r²SCAN predicts that Lu4AsS3 (I4/mmm) has a lutetium 5d density of states at the Fermi energy per eV per lutetium atom of 0.58, a lutetium 4f density of states at the Fermi energy per eV per lutetium atom of 0.002, an arsenic 4s density of states at the Fermi energy per eV per arsenic atom of 0.006, an arsenic 4p density of states at the Fermi energy per eV per arsenic atom of 0.093 and a sulfur 3p density of states at the Fermi energy per eV per sulfur atom of 0.064. HSE12s predicts that a sheet of InGaSe2 (Pmma) (2 layers) has a theoretical VBM–CBM gap of 2.1 eV. HSE gives a Be dopant on a Ga site neighboring a Ga vacancy (BeGa–VGa) in β-gallia (C2/m) (remark: Be_Ga–v_Ga(-4) may not be converged; Be_Ga–v_Ga can rearrange into a lower defect; v_Ga can rearrange into a lower defect) a pairing energy for Be_{Ga}′ + V_{Ga}′′′ ⇌ (Be_{Ga}-V_{Ga})′′′′ (positive means attraction) of -0.86 eV. HSE gives MnCu2Zn (P4/mmm) (-1.5% biaxial strain in the (001) plane, other dimensions held) a theoretical VBM–CBM gap of 0.0 eV. r²SCAN gives Mn2FeAl (0 1 0) (Pmmm) (Mn-terminated, with Fe beneath) a work function Φ of 3.9 eV. r2SCAN+rVV10 predicts that Ba2PdZrSe5 (Cmc21) has a nearest-neighbour Pd–Se distance of 2.48 angstrom, a nearest-neighbour Zr–Se distance of 2.68 angstrom and a nearest-neighbour Ba–Se distance of 3.18 angstrom. r2SCAN+rVV10 predicts that Cu2ZnSI2 (Cmc21) has a magnitude of the Zn quadrupole coupling constant of 24.3 MHz, a highest Zn NQR frequency of 7.00 MHz, a Vzz at the S nucleus of 3.76 ×10²¹ V/m², a (Vxx − Vyy)/Vzz at the S site of 0.71, a magnitude of the S quadrupole coupling constant of 6.31 MHz and a highest S NQR frequency of 3.41 MHz. HISS gives a 2D sheet of cobalt trichloride (CoCl3) (C2/m) (2 layers) a valence band maximum below the vacuum level of 8.9 eV. r2SCAN with HSE06 band edges gives IrSn on InP(001) (remark: this method failed its lab check) a ΦBn of 0.31 eV and a ΦBp of 1.03 eV. HSE predicts that Sr2MnNbO6 (I4/mmm) has a theoretical VBM–CBM gap of 2.3 eV. M08-SO gives a neutral P vacancy (VP) (site 3 of 4) in In5NP4 (Cm) (30-atom cell) (remark: doubtful) a total spin magnetic moment of the cell of 0.500 Bohr magnetons and a maximum local spin moment of 0.129 Bohr magnetons. HSE gives Mg6MnO8 (1 0 0) (Fm-3m) (O-terminated, with Mg4O2 beneath, from the bulk band edges) a valence band maximum below the vacuum level of 6.6 eV. r2SCAN+U predicts that LiPbWF8 (I-4) has a local magnetic moment on W of 0.50 Bohr magnetons. r²SCAN gives TiWN3 (C2/m) (no spin) a mean atomic volume of 10 Å^3/atom. HSE gives cesium tetrabromomanganate (Cs2MnBr4) (Pnma) a theoretical VBM–CBM gap of 4.8 eV. r²SCAN predicts that a neutral Si vacancy (VSi) in Nb5Cu4Si4 (I4/m) (Si-rich) has an unrelaxed E_form of 3.82 eV and a change in total magnetic moment of 0.0 Bohr magnetons. MACE-MPA-0 (machine-learned potential) predicts that Co3Cu2 (R-3m) has a mean atomic volume of 11 Å^3/atom. r²SCAN gives TaFeRuAl (F-43m) (remark: signs depend on the cell's orientation) a piezoelectric modulus e14 of -0.49 C m⁻². vdW-DF-cx gives CaSnC4N4S4 (C2) a theoretical lowest direct band-gap energy E_dir of 2.882 eV. PET-OMAD-S (machine-learned potential) predicts that KLiMoO4 (I-4) has a lowest zone-centre optic mode frequency (negative when imaginary) of 65.72 cm-1. DD-RSH-CAM gives BaCa3Se4 (P4/mmm) a theoretical VBM–CBM gap of 3.5 eV. r²SCAN predicts that TiTa4W5 (P4/mmm) has a hyperbolic window width of 0.00 eV and a ⟨ε2^inter⟩ (800–2500 nm) of 22. r²SCAN predicts that MgPdF6 (P-31c) has a gravimetric heat capacity at constant volume (298 K) of 0.649 J/(g K). HSE predicts that Nb3WS6 (R3) (remark: doubtful: it includes the strain energy of another functional's geometry) has a formation energy from the elements of -0.9 eV per atom. HSE gives EuYbCd2Sn2 (P3m1) a theoretical VBM–CBM gap of 0.0 eV. r²SCAN predicts that TiSi(001)/Si(111) contact with Sn dopant atoms on interfacial Si sites (1.95×10¹⁴ per cm²) (remark: an idealized interface; this method failed its lab check) has a ΔΦBn (doped − undoped) of -0.05 eV. r²SCAN gives Sr2AuSn (P4/mmm) an intraband plasma frequency of 4.93 eV, a root mean square (RMS) electron velocity on the Fermi surface of 8.17 ×10⁵ m/s, an electrical resistivity times electron MFP of 17.6 ×10⁻¹⁶ Ω m², a lowest free-carrier plasma energy of 2.75 eV, a maximum Drude plasma frequency of 5.72 eV and a resistivity–mean free path product along the best axis of 13.0 ×10⁻¹⁶ Ω m². r²SCAN gives Sc2FeC2 (I4/mmm) a theoretical VBM–CBM gap of 0.0 eV. r²SCAN predicts that Ca4AuZn3 (Pmm2) has an elastic shear modulus of 17 GPa and an E of 44 GPa. r2SCAN+rVV10 with HSE06 band edges predicts that a Ba-on-Ag antisite defect (BaAg) in BaAgScSe3 (P21/m) (in the growth that favours it most) has a formation energy ΔEf with the Fermi level at the center of the bandgap of 3.36 eV. r²SCAN predicts that CaLa2Ni3Pt6 (R-3m) has a magnetisation μ0M of 0.087 T and a P(EF) of -27 %. r²SCAN gives LaPtAgAl2 (P4/nmm) a C11 of 149 GPa, a C12 of 65.5 GPa, a C13 of 86.5 GPa, a C33 of 138 GPa, a C44 of 42.1 GPa and a C66 of 15.4 GPa.